First-principles data

Task: estimate the a search for surface states (r2SCAN) result for monoclinic BaAuO2 [C2/m, no. 12] (face: (1 1 0), atoms: as cut).
Answer: calculated total extent of surface states into the band gap 1.58 eV

Q: What does a search for surface states (r2SCAN) give for SrSiO2(OH)2 [Cc]?
A: The calculated total extent of surface states into the band gap is 0.73 eV, the calculated extent of occupied surface states into the band gap is 0.02 eV and the calculated band gap narrowing due to unoccupied surface states is 0.71 eV.

Q: What does a search for surface states (r2SCAN) give for orthorhombic ZnAl2GeN4 [Pmn21, no. 31] (face: (2 1 0))?
A: The calculated total extent of surface states into the band gap is 1.50 eV, the calculated extent of occupied surface states into the band gap is 0.74 eV and the calculated band gap narrowing due to unoccupied surface states is 0.76 eV.